{"formula": "orthorhombic La2Li2HfZrPt4", "sg": "C222, #21", "xc": "r2SCAN meta-GGA", "volume per atom [Å³/atom]": 21.0}
{"formula": "tetragonal TaMn2Ga", "sg": "P4/mmm, #123", "case": "+3.6% biaxial strain in the (001) plane", "xc": "DFT-LDA", "volume per atom [Å³/atom]": 13.1}
{"formula": "Sn3Te2S4", "case": "sheet", "xc": "DFT-LDA", "E_vac − E_VBM [eV]": 6.06}
{"formula": "orthorhombic Y2B3C2", "sg": "Cmmm, #65", "xc": "r2SCAN meta-GGA", "root-mean-square displacement of Y along one axis at 0 K [angstrom]": 0.035, "root-mean-square displacement of B along one axis at 0 K [angstrom]": 0.059, "root-mean-square displacement of C along one axis at 0 K [angstrom]": 0.054}
{"formula": "monoclinic C12H10Cl2N2S2", "sg": "Cc, #9", "xc": "HSE06 hybrid DFT", "calculated energy band gap [eV]": 3.38}
{"formula": "Co3Ni5", "sg": "P2/m", "xc": "r2SCAN meta-GGA", "volume per atom [Å³/atom]": 10.6}
{"formula": "hexagonal Y4As3Te", "sg": "P63/mmc, #194", "case": "iodine at the tellurium position, 1 in 6", "xc": "BEEF-vdW", "D(E) averaged from about 0.4 eV below to about 0.4 eV above E_F [states/eV per atom]": 0.300}
{"formula": "monoclinic La2YZrP4", "sg": "P2/m, #10", "xc": "r2SCAN meta-GGA", "ε_2^inter(3 eV)": 9.2, "ε_2^inter(5 eV)": 9.3}